Calculated properties

Cu5Zn4Ga (P4/mmm), lattice parameters set to Cu5Zn4Sn values; r2SCAN+SOC; electronic DOS in a window of about ±0.2 eV centered on the Fermi energy 0.246 states/eV per atom
FrTl(SO4)2 (R-3); r2SCAN shifted to the HSE06 gap; long-wavelength index of refraction 1.69; high-frequency relative permittivity 2.86; real refractive index (589 nm) 1.72; Δn(λ → ∞) 0.023; optical birefringence at 589 nm 0.029; Abbe's number 32
CdHgZn2S4 (I-42m); r2SCAN; mass density 5.293 g/cm3; mean nearest-neighbour distance 2.399 Å; unit cell dimension a 5.595 Å; c-axis lattice parameter 11.46 Å; Cd-site bond length averaged over the 4 nearest neighbours 2.529 Å
cubic ZnS (110) on top of Y2MoO6 (100); r2SCAN+rVV10; separation work 0.517 J/m²; shortest interatomic distance across the interface 2.02 Å; interface dipole 0.844 eV
Mg2(PO4)Cl (Pna21); r2SCAN; NLO coefficient d_powder 0.18 pm/V; largest nonlinear optical coefficient d with fundamental and second harmonic polarised in the same direction 0.28 pm/V; Miller's rule coefficient Δ 0.040 pm/V
La3Si6N11 (P4bm); r2SCAN; largest linear electro-optic coefficient 2.25 pm/V; max. electro-optic FOM (n³r) 25.5 pm/V; maximum n³r/ε with ε along the applied field 1.99 pm/V
Sc3Ni4Zn (R-3m); r2SCAN; resistivity–mean free path product along the worst axis 9.30 ×10⁻¹⁶ Ω m²
SrCuAlSi2 (I-4m2); r2SCAN (remark: doubtful); polarization-averaged intraband plasma energy 3.376 eV; Drude plasma frequency for light polarized in the basal plane 3.620 eV; Drude plasma energy ħω_p along the c axis 2.824 eV; orientation-averaged ρλ product 32.02 10⁻¹⁶ Ω m²; product of resistivity and electron mean free path in the ab plane 29.10 10⁻¹⁶ Ω m²; c-axis resistivity–mean free path product 40.05 10⁻¹⁶ Ω m²
BaPbSn2Cl8 (P-1); r2SCAN+rVV10; band center ε_5s − E_VBM of occupied Sn states -4.17 eV; Sn 5p electron count per atom (filled states) 1.4; Cl 3p electron count per atom (filled states) 5.5; band center ε_3p − E_VBM of occupied Cl states -2.20 eV
Li2MnP4O12 (Pnma); r2SCAN+U; electron DOS effective mass 0.57 m₀; conduction-band effective DOS at 300 K 1.1e+19 per cm³; separation between the lowest conduction band and the next one of the same spin 0.72 eV; hole mass 45 m₀; m*_DOS,h 15 m₀; NV (300 K) 1.4e+21 per cm³
MgHf2C (R3m); PBEsol; formation energy per atom -0.50 eV/atom
Nb3In (Pm-3n), (100) facet; r2SCAN; surface formation energy 1.98 J/m²
Ni2FeTaO6 (R3); r2SCAN; unit cell dimension a 5.063 Å; c-axis lattice parameter 13.99 Å; mass density 7.219 g/cm3; mean nearest-neighbour distance 1.944 Å
ZrRhGe (Pnma); r2SCAN; K0 178 GPa
K2TlGa3I6 (C2/m); r2SCAN+rVV10; principal EFG component Vzz at the K site -0.39 ×10²¹ V/m²; electric field gradient asymmetry η at the potassium nucleus 0.04; K quadrupolar coupling constant CQ (absolute value) 0.573 MHz; highest pure quadrupole resonance frequency of potassium 0.287 MHz; principal EFG component Vzz at the Tl site -1.89 ×10²¹ V/m²; electric field gradient asymmetry η at the thallium nucleus 0.16
chalcopyrite silver gallium sulfide, (001) in-plane biaxial strain of -3%; HSE06; calculated band-gap energy 2.25 eV; vs experiment: unstrained AgGaS2 (I-42d): band gap = 2.64 eV (300 K, direct, absorption)